DFT results

At the r2SCAN level, In3AlP3Sb (Pmm2) shows a cell volume of 211.9 Å³ and a number of atoms in the cell of 8.